* C10H10Br4 (P21/c): rVV10 cell volume (48 atoms) 592.6 Å³, volume per atom 12.35 Å³